## Sr$_3$PdPt$_6$B$_2$ (R$\bar{3}$m)
r²SCAN results
number of 4d electrons per palladium atom in filled states: 9.5
centre of gravity of the occupied Pd 4d states with respect to the Fermi energy: -2.60 eV
number of 5d electrons per platinum atom in filled states: 9.0
centre of gravity of the occupied Pt 5d states with respect to the Fermi energy: -3.68 eV
number of 2p electrons per boron atom in filled states: 2.6
centre of gravity of the occupied B 2p states with respect to the Fermi energy: -5.27 eV

## Ba$_3$Sb(100) surface (C2/m)
r²SCAN+rVV10 results
γ$_{surf}$: 0.41 J m-2

## 1T-PtS$_2$
HSE06 results
computed E$_{gap}$: 0.79 eV
measured: band gap = 0.95 eV

## Na$_2$ThGeS$_4$ (P2/m)
r²SCAN shifted to the HSE06 gap results
refractive index extrapolated to infinite wavelength: 2.54
electronic part of the relative permittivity (ε$_{el}$): 6.44
n(589 nm): 2.75
optical anisotropy Δn in the long-wavelength limit: 0.279
birefringence (λ = 589 nm): 0.379
photon energy at which the direct absorption coefficient reaches 1 μm⁻¹: 2.96 eV

## SrAlC$_2$ (R$\bar{3}$m)
the RPA on formation and cohesion (on r²SCAN's orbitals) results
ACFDT-RPA formation energy: -0.17 eV atom⁻¹
cohesive energy E$_{coh}$ from ACFDT-RPA: 4.91 eV atom⁻¹

## Y$_2$Mg$_3$Pd$_4$ (P$\bar{3}$m1)
r²SCAN results
average Y Bader charge: 1.66 e
average Mg Bader charge: 1.43 e
average Pd Bader charge: -1.90 e

## BaSiAs$_3$ (P1)
r²SCAN+rVV10 results
d$_{NN}$(Si–As): 2.33 Å
d$_{NN}$(Ba–As): 3.27 Å

## TlCr$_3$S$_5$ (C2/m)
r²SCAN results
remark: the magnetic order is undecided
largest atomic magnetic moment: 2.75 Bohr magnetons
saturation magnetisation μ_0M_s: 0.00 T
energy by which FM order is favored over the best competing order: -14 meV per magnetic atom